First-principles data

Q: What does r2SCAN meta-GGA give for Cu2BeSnS4 (I-42m)?
A: The largest eigenvalue of κ_lat (r2SCAN, phonon BTE, T = 300 K) is 7.24 W/m·K and the κL(isotopically pure)/κL(natural) − 1 (r2SCAN, 300 K) is 1.27 %.

Task: estimate the r2SCAN meta-GGA result for As3 Ni2 Sr3 (Cmcm, #63).
Answer: L* (CIELAB colour) 71, CIE 1976 a* coordinate -2, color parameter b* 16 and chroma C* 16

Q: What does r2SCAN meta-GGA give for Cr1 Fe7 (I4/mmm, #139)?
A: The Cr 3d orbital occupancy per atom is 5.0, the chromium 3d band centre (filled states only, Fermi level at zero) is -3.32 eV, the Fe 3d orbital occupancy per atom is 6.8 and the iron 3d band centre (filled states only, Fermi level at zero) is -2.69 eV.

Q: What does r²SCAN with HSE06 band edges give for In on Sc's site in ScInF4 (C2/c) (in the growth that favours it most) (remark: further charges may be stable)?
A: The defect formation energy at the valence band maximum (q = 0) is -0.03 eV.